Within hybrid DFT (HSE06), C at the O position in non-crystalline Si0.4N0.4O0.2 (site-averaged) (remark: this method missed its lab check in oxides; a learned potential made the glass; often inside a band) is found to have a vertical level above valence band (charge +1 to +2) of -0.34 eV and a vertical level below conduction band (charge +1 to +2) of 5.13 eV.

In vacancy in amorphous InGaZnO4 (mean over sites) was studied in hybrid DFT (HSE06) (remark: this method missed its lab check; a learned potential made the glass; only 2 of 6 sites gave a value), where its vertical level above valence band (charge -3 to -2) equals 0.74 eV and its vertical level below conduction band (charge -3 to -2) equals 1.96 eV.

Mo at the Hf position in non-crystalline O0.4545Hf0.1818Si0.1818N0.1818 (site-averaged) was studied in hybrid DFT (HSE06) (remark: this method missed its lab check in oxides; a learned potential made the glass; often inside a band), where its vertical level above valence band (charge +1 to +2) equals 0.02 eV and its vertical level below conduction band (charge +1 to +2) equals 4.41 eV.

Within hybrid DFT (HSE06), Ag at an interstitial site in non-crystalline O0.5714Al0.2857Mg0.1429 (site-averaged) (remark: this method missed its lab check; a learned potential made the glass) is found to have a vertical level above valence band (charge -1 to 0) of 2.56 eV and a vertical level below conduction band (charge -1 to 0) of 2.62 eV.